Simulation summary

CsScCuF6 (cesium scandium copper fluoride) (No. 149) was studied in HLE17 (remark: another spin order may be lower), where its net magnetic moment equals 1.00 μB/formula unit.
Within r²SCAN, TaCoNiTi intermetallic (No. 216) is found to have a net magnetic moment of 3.49 μB/formula unit.
PbHg7Zn8S16 (lead mercury zinc sulfide) (No. 1) was studied in r2SCANh, where its net magnetic moment equals 0.00 μB/formula unit.
Within r²SCAN, PdNb3S6 (palladium niobium sulfide) (No. 148) is found to have a net magnetic moment of 0.31 μB/formula unit.